Calculated properties

* Fe6PtPd (P4/mmm): EAM (force field) volume of the conventional unit cell (8 atoms) 98.42 Å³, volume per atom 12.30 Å³
* Na2FBr (Pmmn): CHGNet 0.3.0 (machine-learned potential) cell volume 164.1 Å³, number of atoms in the cell 8, volume per atom 20.51 Å³
* Rh6B2Sn5 (P-62m): PBEsol unit cell volume (13 atoms) 208.0 Å³
* PbTiO2Se (Pmm2): rev-vdW-DF2 volume of the unit cell (5 atoms) 89.99 Å³
* CsKCuBrCl6 (I-4m2): r2SCAN unit cell volume 594.0 Å³, number of atoms in the cell 20, volume per atom 29.70 Å³
* CsNa3S2 (P-4m2): r2SCAN volume of the unit cell 174.9 Å³, number of formula units Z 1, volume per atom 29.14 Å³
* Sc2HfGe2 (P4/mbm): PBEsol volume of the unit cell (Z = 2) 190.3 Å³
* Cd3ZnTe3S (Pmm2): Stillinger-Weber (force field) volume of the unit cell 239.7 Å³, number of atoms in the cell 8, volume per atom 29.96 Å³
* Hf5GaSn3 (P63/mcm): r2SCAN volume of the conventional unit cell 371.9 Å³, number of atoms in the cell 18, volume per atom 20.66 Å³
* Ba4CdIn (P4/mmm): r2SCAN cell volume 288.0 Å³, number of atoms in the cell 6, volume per atom 48.00 Å³
* Pt2CdZn (P4/mmm): PBEsol+SOC cell volume 61.28 Å³, number of atoms in the cell 4, volume per atom 15.32 Å³
* Sr2ZrMnO6 (Fm-3m): PBEsol+U (remark: not the ground state) cell volume V 493.2 Å³, number of formula units Z 4, volume per atom 12.33 Å³